Calculated properties

We ran vdW-DF-C09 on hexagonal ReB2 (space group P6_3/mmc) (remark: doubtful: it includes the strain energy of another functional's geometry) and found that its formation enthalpy is -0.49 eV atom⁻¹.